Simulation summary

Crystal & Space group & Theory & Result \\
\hline
ScRu2Ga & P4/mmm & r²SCAN & energy above the convex hull 0.0 meV atom⁻¹; E_coh 5.38 eV atom⁻¹; total density of states (TDOS) at E_F 0.78 per eV per atom; bare Sommerfeld coefficient 7.36 mJ/(mol K²); density 8.92 g cm⁻³ \\
Y₂Rh₂Sn & Immm & r²SCAN & energy above the convex hull 20 meV atom⁻¹; E_coh 5.38 eV atom⁻¹; total density of states (TDOS) at E_F 0.69 per eV per atom; bare Sommerfeld coefficient 8.10 mJ/(mol K²); density 7.85 g cm⁻³; formation energy per atom including spin-orbit coupling -0.898 eV atom⁻¹ \\
VCrCoSi & F-43m & r²SCAN & energy above the convex hull 88 meV atom⁻¹; E_coh 4.71 eV atom⁻¹; total density of states (TDOS) at E_F 0.03 per eV per atom; bare Sommerfeld coefficient 0.24 mJ/(mol K²); density 7.02 g cm⁻³ \\
PuFeH₄ & Cmcm & r²SCAN & energy above the convex hull 60 meV atom⁻¹; E_coh 3.21 eV atom⁻¹; total density of states (TDOS) at E_F 0.09 per eV per atom; bare Sommerfeld coefficient 1.26 mJ/(mol K²); density 9.48 g cm⁻³; formation energy per atom including spin-orbit coupling -0.325 eV atom⁻¹ \\
HfZrCSe & P63mc & r²SCAN & energy above the convex hull 0.0 meV atom⁻¹; E_coh 6.90 eV atom⁻¹; total density of states (TDOS) at E_F 0.16 per eV per atom; bare Sommerfeld coefficient 1.48 mJ/(mol K²); density 9.25 g cm⁻³; formation energy per atom including spin-orbit coupling -1.350 eV atom⁻¹ \\
BaRh₂Sn₂ & Fddd & r²SCAN & energy above the convex hull 22 meV atom⁻¹; E_coh 4.53 eV atom⁻¹; total density of states (TDOS) at E_F 0.67 per eV per atom; bare Sommerfeld coefficient 7.95 mJ/(mol K²); density 7.61 g cm⁻³; formation energy per atom including spin-orbit coupling -0.640 eV atom⁻¹ \\
Fe₅Ga & Cmmm & r²SCAN & energy above the convex hull 23 meV atom⁻¹; E_coh 4.43 eV atom⁻¹; total density of states (TDOS) at E_F 0.52 per eV per atom; bare Sommerfeld coefficient 7.32 mJ/(mol K²); density 7.99 g cm⁻³ \\
Ti₃In₂Al & P4/mmm & r²SCAN & energy above the convex hull 3 meV atom⁻¹; E_coh 4.06 eV atom⁻¹; total density of states (TDOS) at E_F 0.54 per eV per atom; bare Sommerfeld coefficient 7.68 mJ/(mol K²); density 6.12 g cm⁻³ \\
Y₂Pd₄AlGe₃ & P4̄m2 & r²SCAN & energy above the convex hull 52 meV atom⁻¹; E_coh 4.86 eV atom⁻¹; total density of states (TDOS) at E_F 0.50 per eV per atom; bare Sommerfeld coefficient 11.8 mJ/(mol K²); density 7.75 g cm⁻³ \\
Sr₃CuGe₃ & C2/m & r²SCAN & energy above the convex hull 18 meV atom⁻¹; E_coh 3.59 eV atom⁻¹; total density of states (TDOS) at E_F 0.33 per eV per atom; bare Sommerfeld coefficient 5.39 mJ/(mol K²); density 4.90 g cm⁻³ \\
Th₃HgC & Pm3̄m & r²SCAN & energy above the convex hull 72 meV atom⁻¹; E_coh 5.47 eV atom⁻¹; total density of states (TDOS) at E_F 0.67 per eV per atom; bare Sommerfeld coefficient 7.95 mJ/(mol K²); density 11.57 g cm⁻³; formation energy per atom including spin-orbit coupling -0.314 eV atom⁻¹ \\
CaYRh₆B₄ & Pmmm & r²SCAN & energy above the convex hull 16 meV atom⁻¹; E_coh 6.02 eV atom⁻¹; total density of states (TDOS) at E_F 0.36 per eV per atom; bare Sommerfeld coefficient 10.3 mJ/(mol K²); density 8.38 g cm⁻³ \\